RbCeIn$_2$Cl$_6$ (No. 146) / r2SCAN+U / volume per atom 35.7 Å^3/atom
Pt2Si (P31m) / r2SCAN / N(E) within ~0.4 eV of E$_F$ 0.203 states/eV per atom
MoSeS (No. 187), temperature: 600 K / r2SCAN+rVV10 / lattice contribution to the thermal conductivity 23 W/(m K) / isotopically pure κ$_{ph}$ 25 W/(m K) / lattice thermal conductivity at a grain size of 100 nm 13 W/(m K) / lattice thermal diffusivity 11 mm²/s / volumetric heat capacity at constant volume 2.07 MJ/(m³ K) / heat-capacity-weighted mean anharmonic linewidth relative to frequency (%) 0.57
La$_4$Zr$_3$O$_{12}$ (No. 1), niobium dopant on a zirconium site, 1a position with (x, y, z) = (0.72, 0.41, 0.88) / DD-RSH-CAM / (+/0) thermodynamic transition level above the valence band edge 4.49 eV / donor ionization energy (+/0) 2.08 eV / acceptor ionization energy (0/-) 5.29 eV / (0/-) thermodynamic transition level below the conduction band edge 1.27 eV / (-/2-) thermodynamic transition level above the valence band edge 5.74 eV / (-/2-) thermodynamic transition level below the conduction band edge 0.83 eV
MgBeSn$_2$P$_4$ (No. 82), aluminum dopant on a tin site, 2b site (0, 0, 0.5), under growth conditions most favorable to the defect / r2SCAN with HSE06 band edges (remark: further charges may be stable) / E$_{form}$ (E$_F$ at midgap) 0.45 eV
(010) InAl$_2$AsSb$_2$ surface (No. 44), 19.4 Å slab / HISS / surface ionization potential 5.53 eV
BaAgAuSnSe$_4$ (No. 5), temperature: 300 K / r2SCAN+rVV10 / phonon frequency at 50% of cumulative κ$_{lat}$ (grain size 100 nm) 26 cm^-1 / phonon frequency at 90% of cumulative κ$_{lat}$ (grain size 100 nm) 68 cm^-1
Sc$_6$Ge$_2$Se$_3$S (No. 12) / r2SCAN / mean net atomic charge of Sc from Bader analysis 1.63 e / mean net atomic charge of Ge from Bader analysis -1.92 e / mean net atomic charge of Se from Bader analysis -1.44 e / mean net atomic charge of S from Bader analysis -1.59 e
(100) In$_2$GaAlTe$_4$ surface (No. 121), 16.6 Å slab / r2SCAN (remark: doubtful: the cells may differ in a second way, such as a distortion that only some of them made, so their differences needn't come from the stated change) / surface ionization potential 5.29 eV
Ba$_4$AlInSn$_2$Sb$_2$ (No. 6) / PBEsol / heat of formation -0.73 eV/atom
LiSi$_2$P$_3$ (No. 9) / LAK / volume per atom 19.1 Å^3/atom
(11$\bar{2}$0) CdZnSeS surface (No. 156), top layer CdZnSeS, then CdZnSeS, from the bulk band edges / r2SCAN / surface EA 4.35 eV
BaTa$_2$O$_6$ (No. 51), mobile electrons / r2SCAN + SOC / maximum power factor per unit relaxation time (PF/τ) at 300 K 11 ×10¹⁰ W/(m K² s) / maximum power factor per unit relaxation time (PF/τ) at 600 K 23 ×10¹⁰ W/(m K² s) / maximum power factor per unit relaxation time (PF/τ) at 900 K 36 ×10¹⁰ W/(m K² s)
MgSn3N4 (I4/mmm) / MACE-MPA-0 (machine-learned potential) / G$_{VRH}$ 53.02 GPa / VRH Young's modulus 139.9 GPa / elastic modulus C$_{11}$ 200.3 GPa / elastic modulus C$_{12}$ 98.88 GPa / elastic modulus C$_{13}$ 94.23 GPa / elastic modulus C$_{33}$ 184.7 GPa
In$_3$Ga$_3$S$_8$ (No. 44), neutral sulfur vacancy (site 4 of 4), 28-atom cell, chemical potentials of the pure elements / PBEsol+D3(BJ) (remark: doubtful: it includes the strain energy of another functional's geometry) / defect formation energy 2.23 eV
Ca$_2$Pd$_2$GaSn$_3$ (No. 8), at 0.5 GPa / PBEsol / volume per atom 21.3 Å^3/atom
Ag (R-3m) / r2SCAN / imaginary part of the interband dielectric function at 0.5 eV 0.76 / imaginary part of the interband dielectric function at 0.75 eV 0.72 / imaginary part of the interband dielectric function at 1 eV 1.1 / imaginary part of the interband dielectric function at 1.25 eV 1.9 / imaginary part of the interband dielectric function at 1.5 eV 2.9 / imaginary part of the interband dielectric function at 2 eV 1.3
TlMnVS$_3$ (No. 63) / r2SCAN shifted to the HSE06 gap / calculated absorption onset relative to the band gap 0.01 eV / lowest photon energy with direct absorption coefficient α$_{dir}$ ≥ 10 μm⁻¹ 1.48 eV / direct-transition absorption coefficient α(589 nm) 22 per μm / ideal solar cell efficiency η (thickness L = 0.5 μm, direct absorption) 33.0 %
CdIn2Se4 (I-42m) / r2SCAN+rVV10 / heat of formation -0.71 eV/atom
Ag$_2$GeS$_3$ (110) on BaSnO$_3$ (100) / r2SCAN+rVV10 with HSE06 band edges / band offset VBM(Ag$_2$GeS$_3$) − VBM(BaSnO$_3$) 1.48 eV / band offset CBM(Ag$_2$GeS$_3$) − CBM(BaSnO$_3$) 0.512 eV
Co$_4$Ge$_5$ (No. 11) / r2SCAN / volume per atom 13.4 Å^3/atom
Rb2TlRuCl6 (I4/m) / r2SCAN+rVV10 / mean net atomic charge of Rb from Bader analysis 0.88 e / mean net atomic charge of Tl from Bader analysis 0.77 e / mean net atomic charge of Ru from Bader analysis 1.21 e / mean net atomic charge of Cl from Bader analysis -0.62 e
Hf3ZrRu2 (P4/mmm) / r2SCAN / average interband ε₂ between 800 and 2500 nm 35
Cu$_2$AlF$_6$ (No. 58) / r2SCAN / heat of formation -2.55 eV/atom